## ZnSrPF (100) surface in P4/nmm, outermost layer ZnSrPF, subsurface ZnSrPF, from the bulk band edges
r2SCAN results
surface ionization energy: 3.83 eV